Simulation summary

| compound | space group | method | result |
|---|---|---|---|
| InTiPSe5 | C2/m | r2SCAN+rVV10 | energy above hull (E_hull) 135 meV atom⁻¹; cohesive energy E_c 3.69 eV/atom; crystallographic density D_x 4.54 g/cm³ |
| Sr2CaAsN | P4/mmm | r2SCAN+rVV10 | energy above hull (E_hull) 34 meV atom⁻¹; cohesive energy E_c 3.96 eV/atom; crystallographic density D_x 4.14 g/cm³ |
| LuCuSeS | P3m1, no. 156 | r²SCAN | energy above hull (E_hull) 8 meV atom⁻¹; cohesive energy E_c 4.88 eV/atom; crystallographic density D_x 6.92 g/cm³ |
| Sr2MnTiO6 | Pm-3m, no. 221 | r2SCAN+U | energy above hull (E_hull) 16 meV atom⁻¹; crystallographic density D_x 5.42 g/cm³ |